First-principles data

r2SCAN run on La6RuIr2Pd (R3) finished: Pd quadrupolar coupling constant CQ (absolute value) = 111 MHz, highest NQR transition frequency for Pd = 33.4 MHz
r2SCAN run on Sc3InS6 (R3), at 600 K finished: upper cut-off frequency enclosing 50% of the integrated spectral thermal conductivity κ(ω) for 100 nm grains = 53 cm-1, upper cut-off frequency enclosing 90% of the integrated spectral thermal conductivity κ(ω) for 100 nm grains = 196 cm-1
r2SCAN+rVV10 run on Cmmm BiTi8O7(010) on P63mc BeO(10-10) finished: shortest distance across the interface = 2.44 Å, potential step due to the interface dipole = 0.35 eV
r2SCAN run on icosahedral boron arsenide (B6As) finished: C11 = 459 GPa, C12 = 91.2 GPa, C13 = 61.6 GPa, C33 = 386 GPa, C44 = 187 GPa, C14 = -5.6 GPa
r2SCAN run on NaLaNiH6 (P3m1) finished: conduction-band effective mass parallel to the ab plane = 1.8 m_0, effective electron mass in the c direction = 4.4 m_0
r2SCAN run on CaAuZn5 (Pnma) finished: average Bader volume per Ca atom = 13.3 Å^3, average Bader volume per Au atom = 24.9 Å^3, average Bader volume per Zn atom = 15.3 Å^3
PBEsol run on NaInGeO4 (I-4) (remark: without LO-TO splitting) finished: maximum zone-center phonon frequency (no LO-TO splitting) = 772 cm-1
r2SCAN with HSE06 band edges run on Y2Mo4O15 (P21/c), F on O's site, site 4e at 0.28 0.65 0.08 finished: full width at half maximum of the emission band at 300 K for hole capture at charge 0 = 0.75 eV
r2SCAN run on Nb5Rh6Pd (Immm) finished: average volume per atom = 15.4 Å3/atom
r2SCAN run on Ca3Rh4Sb4 (Immm) finished: shortest Rh–Sb bond length = 2.66 Å, shortest Ca–Sb bond length = 3.10 Å
r2SCAN run on Rb5CdF8 (I-4) finished: spontaneous magnetization = 0.046 T, spin polarization at EF = -99 %
r2SCAN run on L21 ScPd2In finished: average volume per atom = 17.4 Å3/atom
EAM (force field) run on Pd5Mg (P-62m) finished: average volume per atom = 15.6 Å3/atom
r2SCAN run on Na2Lu(CO3)2F (C2/c) finished: Eg (r2SCAN, no SOC) = 5.53 eV
r2SCAN run on PtCuSi2 (P21/m) finished: magnetization M = 0.00 μB per atom
r2SCAN run on AgAl3As2Se2 (P-4m2) (remark: signs depend on the cell's orientation) finished: electrooptic constant r51 = -1.28 pm/V, electrooptic constant r13 = -0.86 pm/V